First-principles data

Fe7O4(PO4)4 (P-1)
functional: DFT-HSE06
largest unsigned sphere-projected magnetic moment among iron sites: 4.07 μB
largest unsigned sphere-projected magnetic moment among oxygen sites: 0.10 μB